Computed values

Crystal; Space group; Functional; E_onset (direct absorption, α = 1/μm) [eV]; Calculated onset energy in excess of the band gap E_g [eV]; E_onset (direct absorption, α = 10/μm) [eV]; Optical absorption coefficient for vertical transitions at a wavelength of 589 nm [per μm]; Ideal solar conversion efficiency of a 0.5 micron thick PV cell without phonon-assisted absorption [%]
Rb3KCdCl6 (rubidium potassium cadmium chloride); R-3c, No. 167; r2SCAN+rVV10 shifted to the HSE06 gap; 5.80; 0.26; 6.23; 0.00; 0.0
Ba3Cu2Sc2O5S2; I4/mmm, No. 139; r2SCAN shifted to the HSE06 gap; 3.44; 0.46; 4.04; 0.00; 1.5
GaPuO4(OH)2; P-1; r2SCAN shifted to the HSE06 gap; 3.07; 0.21; 3.49; 0.00; 4.0
CrSbPoO6; P-31c, No. 163; r2SCAN+U shifted to the HSE06 gap; 3.63; 0.16; 4.40; 0.00; 0.9
C13H8N2O5; Fdd2, No. 43; r2SCAN+rVV10 shifted to the HSE06 gap; 3.60; 0.18; 4.00; 0.00; 0.8
C13H20O6S; P-1; r2SCAN+rVV10 shifted to the HSE06 gap; 6.56; 0.03; 8.00; 0.00; 0.0
NaTl2SbCl6; P21/c, No. 14; r2SCAN+rVV10 shifted to the HSE06 gap; 4.10; 0.15; 4.23; 0.00; 0.0
C6H5N3; P21/m; r2SCAN+rVV10 shifted to the HSE06 gap; 4.13; 0.22; 4.21; 0.00; 0.0
CrTaO4 (chromium tantalum oxide); P21/c, No. 14; r2SCAN+U shifted to the HSE06 gap; 4.06; 0.58; 4.59; 0.00; 0.1
Ni(CH3O2N2)2·2H2O; C2/c, No. 15; r2SCAN+U+rVV10 shifted to the HSE06 gap; 5.90; 0.06; 7.19; 0.00; 0.0
Cu2Mg(PO4)2; C2, No. 5; r2SCAN shifted to the HSE06 gap; 3.79; 0.01; 4.16; 0.00; 0.3
Rb4U3O8(AsO4)2; P21/m, No. 11; r2SCAN shifted to the HSE06 gap+SOC; 3.67; 0.05; 4.10; 0.00; 0.7